First-principles data

[r2SCAN meta-GGA] MgZrZn4 (space group #191): Zr-4d N(EF) per eV per Zr atom = 0.89, Zn-3d N(EF) per eV per Zn atom = 0.009
[r2SCAN meta-GGA] Ba2SrPt7B2 (space group #166): Ba-5d N(EF) per eV per Ba atom = 0.20, Sr-4d N(EF) per eV per Sr atom = 0.076, Pt-5d N(EF) per eV per Pt atom = 0.13, B-2p N(EF) per eV per B atom = 0.18
[r2SCAN meta-GGA] Ti6NiGe2 (space group P-62m): Ti-3d N(EF) per eV per Ti atom = 0.71, Ni-3d N(EF) per eV per Ni atom = 0.31, Ge-4s N(EF) per eV per Ge atom = 0.008, Ge-4p N(EF) per eV per Ge atom = 0.12
[r2SCAN meta-GGA] Y2Zn3Ge (space group #69): Y-4d N(EF) per eV per Y atom = 1.26, Zn-3d N(EF) per eV per Zn atom = 0.017, Ge-4s N(EF) per eV per Ge atom = 0.009, Ge-4p N(EF) per eV per Ge atom = 0.14
[r2SCAN meta-GGA] TaCoRh2 (space group #123): Ta-5d N(EF) per eV per Ta atom = 0.24, Co-3d N(EF) per eV per Co atom = 0.97, Rh-4d N(EF) per eV per Rh atom = 0.29
[r2SCAN+rVV10] Ba6Te3SeI2 (space group C2/m): Ba-5d N(EF) per eV per Ba atom = 0.62, Te-5s N(EF) per eV per Te atom = 0.001, Te-5p N(EF) per eV per Te atom = 0.037, Se-4p N(EF) per eV per Se atom = 0.038, I-5p N(EF) per eV per I atom = 0.029
[r2SCAN meta-GGA] HfVIr (space group #74): Hf-5d N(EF) per eV per Hf atom = 0.44, V-3d N(EF) per eV per V atom = 0.82, Ir-5d N(EF) per eV per Ir atom = 0.29
[r2SCAN meta-GGA] Pd8Ge2Si (space group #12): Pd-4d N(EF) per eV per Pd atom = 0.23, Ge-4s N(EF) per eV per Ge atom = 0.061, Ge-4p N(EF) per eV per Ge atom = 0.40, Si-3p N(EF) per eV per Si atom = 0.34
[r2SCAN meta-GGA] Sc2HfCo5B2 (space group P4/mbm): Sc-3d N(EF) per eV per Sc atom = 0.16, Hf-5d N(EF) per eV per Hf atom = 0.13, Co-3d N(EF) per eV per Co atom = 0.21, B-2p N(EF) per eV per B atom = 0.093
[r2SCAN meta-GGA] Ti2Fe2CoIrGa2 (space group P-4m2): Ti-3d N(EF) per eV per Ti atom = 0.035, Fe-3d N(EF) per eV per Fe atom = 0.097, Co-3d N(EF) per eV per Co atom = 0.16, Ir-5d N(EF) per eV per Ir atom = 0.010, Ga-4s N(EF) per eV per Ga atom = 0.00, Ga-4p N(EF) per eV per Ga atom = 0.008
[r2SCAN meta-GGA] YRuP (space group P-62m): Y-4d N(EF) per eV per Y atom = 0.27, Ru-4d N(EF) per eV per Ru atom = 0.39, P-3p N(EF) per eV per P atom = 0.077
[r2SCAN meta-GGA] Sr5Zn2In (space group #140): Sr-4d N(EF) per eV per Sr atom = 0.58, Zn-3d N(EF) per eV per Zn atom = 0.005, In-5s N(EF) per eV per In atom = 0.010, In-5p N(EF) per eV per In atom = 0.61
[r2SCAN meta-GGA] BaSr2Ga2Sn2 (space group Immm): Ba-5d N(EF) per eV per Ba atom = 0.48, Sr-4d N(EF) per eV per Sr atom = 0.28, Ga-4s N(EF) per eV per Ga atom = 0.042, Ga-4p N(EF) per eV per Ga atom = 0.21, Sn-5s N(EF) per eV per Sn atom = 0.002, Sn-5p N(EF) per eV per Sn atom = 0.16
[r2SCAN meta-GGA] Y2Pd4GaSi3 (space group #115): Y-4d N(EF) per eV per Y atom = 0.73, Pd-4d N(EF) per eV per Pd atom = 0.27, Ga-4s N(EF) per eV per Ga atom = 0.035, Ga-4p N(EF) per eV per Ga atom = 0.37, Si-3p N(EF) per eV per Si atom = 0.43
[r2SCAN meta-GGA] Y2ScAuN (space group P4/mmm): Y-4d N(EF) per eV per Y atom = 0.56, Sc-3d N(EF) per eV per Sc atom = 0.60, Au-5d N(EF) per eV per Au atom = 0.086, N-2p N(EF) per eV per N atom = 0.013
[r2SCAN meta-GGA] K3U2HfS6 (space group C2/m): U-6d N(EF) per eV per U atom = 0.77, U-5f N(EF) per eV per U atom = 0.25, Hf-5d N(EF) per eV per Hf atom = 1.17, S-3p N(EF) per eV per S atom = 0.076